DFT results

| crystal | symmetry | method | cell volume (40 atoms) [Å³] |
|---|---|---|---|
| Ca2 Cs7 H11 | C2/m, #12 | r2SCAN+rVV10 | 1040 |